Calculated properties

F1 La1 O3 Se1 (P21/c) / DFT (r2SCAN) / energy above hull 22 meV/atom / cohesive energy 5.22 eV/atom / density 5.12 g/cm³
melt-quenched amorphous O0.7143Ta0.2857, I(O), average over sites / hybrid DFT (HSE06) (remark: this method failed its lab check; a learned potential made the glass; the carrier often lies away from the defect) / transition level above valence band (+1/-1) 4.29 eV / transition level below conduction band (+1/-1) 0.59 eV
B4 Mo1 Nb1 Ta2 (Amm2) / DFT (r2SCAN) / states at the Fermi level 0.28 per eV per atom
Ir1 O3 (R-3c) / DFT (r2SCAN) / bulk modulus 131 GPa
Mg3 Sb1 (I4/mmm) / DFT (r2SCAN) / mean Bader charge (Mg) 0.93 e / mean Bader charge (Sb) -2.78 e
Au1 Br2 Cl2 Tl1 (C2/c) / r²SCAN+rVV10 / nearest neighbours (Au–Cl) 2.30 Å / nearest neighbours (Au–Br) 2.46 Å / nearest neighbours (Tl–Cl) 3.34 Å
Ti3SnO8 (P-43m), on the lattice of Zr3SnO8 / hybrid DFT (HSE06) / lowest optical phonon at the zone centre (negative if imaginary) -233.6 cm⁻¹
B4 Ba5 F2 O12 Zn2 (C2/c), electron carriers / r²SCAN + SOC / Seebeck coefficient at 300 K (doping 1e+18 per cm³) -427 μV/K / Seebeck coefficient at 300 K (doping 1e+19 per cm³) -235 μV/K / Seebeck coefficient at 300 K (doping 1e+20 per cm³) -82 μV/K
Fe4 Mn9 O24 (Cm) / hybrid DFT (HSE06) / sizes of the largest moments within atomic spheres (Fe) 3.95 μB / sizes of the largest moments within atomic spheres (Mn) 2.71 μB / sizes of the largest moments within atomic spheres (O) 0.46 μB
Be1 Cl3 Rb1 (C2/m) / r²SCAN+rVV10 / field gradient Vzz (Rb) 1.62 ×10²¹ V/m² / field gradient's asymmetry (Rb) 0.64 / quadrupole coupling size (Rb) 5.24 MHz / highest NQR line (Rb) 2.79 MHz / field gradient Vzz (Be) -0.25 ×10²¹ V/m² / field gradient's asymmetry (Be) 0.94
As4 B1 Ga4 P1 (Imm2), under biaxial strain of +1% in the (100) plane / DFT (r2SCAN) / volume 20.6 Å³ per atom
Cu2 Si4 Ta1 Ti1 (P4mm) / DFT (r2SCAN) / mean Bader charge (Ti) 1.29 e / mean Bader charge (Ta) 1.08 e / mean Bader charge (Cu) -0.23 e / mean Bader charge (Si) -0.48 e
Al1 In1 Mg1 O4 (R3m) / DFT (PBEsol) / elastic Debye temperature 552.4 K
Ca1 Cr1 Mg1 Na1 O12 Si4 (C2) / r²SCAN+U / volume 10.7 Å³ per atom
NaAlS2 (I-42d) / DFT (PBEsol) / static dielectric constant 7.8
amorphous Co50Fe21Ta17Nb12 / DFT (r2SCAN) (remark: a learned potential made the glass) / harmonic heat capacity (100 K) 0.181 J/(g K) / harmonic heat capacity (150 K) 0.233 J/(g K) / harmonic heat capacity (200 K) 0.258 J/(g K) / harmonic heat capacity (250 K) 0.272 J/(g K) / harmonic heat capacity (300 K) 0.280 J/(g K) / harmonic heat capacity (400 K) 0.288 J/(g K)
Au2 Sb1 V1 (I4/mcm) / r²SCAN+rVV10 / magnetic moment 0.00 μB per atom
NaScSi2O6 pyroxene / DFT (r2SCAN) / highest phonon frequency 1150 cm-1 / highest longitudinal phonon frequency at gamma 1150 cm-1 / mean phonon frequency 470 cm-1 / Debye temperature of the mean phonon frequency 902 K / widest phonon gap 125 cm-1 / zero point energy 87.4 meV/atom
Ag2 Al7 Ca3 (R-3m) / hybrid DFT (HSE06) / density of states within about 0.4 eV of the Fermi level 0.323 states/eV per atom
MgCd4S5 (I-4), Mg on Cd's site, in the growth that favours it most / r²SCAN+rVV10 with HSE06 band edges / formation energy with Fermi level in mid gap 0.08 eV
P1 Te1 Zr1 (Immm) / DFT (r2SCAN) / field gradient Vzz (Zr) 5.00 ×10²¹ V/m² / field gradient's asymmetry (Zr) 0.84 / quadrupole coupling size (Zr) 21.3 MHz / highest NQR line (Zr) 5.78 MHz / field gradient Vzz (P) 7.02 ×10²¹ V/m² / field gradient's asymmetry (P) 0.18
4H-SiC with an a-Zr0.6Ga0.4O1.8 overlayer / r²SCAN with hybrid band edges (remark: a learned potential made the glass) / hole barrier 1.889 eV
Mg2 Sr1 Zn3 (Cmcm) / DFT (r2SCAN) / reflectance (450 nm) 71 % / reflectance (550 nm) 72 % / reflectance (633 nm) 70 % / reflectance (650 nm) 69 %
melt-quenched amorphous O0.6Ga0.4, Ta(Ga), average over sites / hybrid DFT (HSE06) (remark: this method failed its lab check; a learned potential made the glass; only 1 of 6 sites gave a value) / transition level above valence band (0/-1) 4.72 eV / transition level below conduction band (0/-1) -1.00 eV